Simulation summary

GdNbSiN4 (Cmcm); r2SCAN (remark: the magnetic order is undecided); maximum local magnetic moment 6.93 μB; saturation magnetisation μ_0M_s 1.06 T; modulus of the electron spin polarization P(EF) 72 %; lowest energy among non-FM spin configurations, referenced to FM 0.0 meV per magnetic atom
orthorhombic V4Pd3Cu intermetallic (C222); r2SCAN (remark: the magnetic order is undecided); maximum local magnetic moment 1.55 μB; saturation magnetisation μ_0M_s 0.70 T; modulus of the electron spin polarization P(EF) 2 %; lowest energy among non-FM spin configurations, referenced to FM 9 meV per magnetic atom
monoclinic Lu4O5 (lutetium oxide) (C2/m); r2SCAN; density 9.86 g/cm³; decomposition energy (negative if stable) 99 meV/atom; cohesive energy Ec 6.98 eV/atom
monoclinic iron monogermanide; r2SCAN; ρλ product along the least favorable axis 28.6 ×10⁻¹⁶ Ω m²; degree of spin polarization of the current 40 %
K4CuNi3F12 (I4/mmm); r2SCAN+U; mean net atomic charge of K from Bader analysis 0.90 e; mean net atomic charge of Cu from Bader analysis 1.45 e; mean net atomic charge of Ni from Bader analysis 1.49 e; mean net atomic charge of F from Bader analysis -0.79 e
Ca2IrPt3Si4 (C222); r2SCAN; lattice parameter a 5.786 Å; lattice parameter b 5.790 Å; c 10.17 Å
tetragonal TiPd4 intermetallic (I4/m); r2SCAN; ωp 2.74 eV; root-mean-square Fermi velocity 2.04 ×10⁵ m/s; bulk resistivity × electron mean free path 14.9 ×10⁻¹⁶ Ω m²; ωp,min 2.72 eV; maximum plasma frequency 2.77 eV; product of bulk resistivity and mean free path (ρ0λ) along the optimal axis 13.0 ×10⁻¹⁶ Ω m²
rhombohedral Sn2Mo3O8 (tin molybdenum oxide) (R3m); r2SCAN; cell volume per atom 15.7 A^3/atom
Mg3Zr2NbN6 (C2/m); r2SCAN; small-sphere absorption in water over the 400–700 nm range 2.9 μm²/μm³; small-sphere absorption in water over the 700–1350 nm range 12 μm²/μm³
tetragonal Zr9S2 (zirconium sulfide) (I4_1/amd), (101) slab, top layer ZrS (out of ZrS2), then 2 Zr; r2SCAN; E_vac − EF 3.35 eV
amorphous Ge32Te68; r2SCAN (remark: a learned potential made the glass); static dielectric constant 28.496
monoclinic Y3Pt2Ga4 intermetallic (C2/m); r2SCAN; electronic density of states N(EF) with SO coupling 0.29 per eV per atom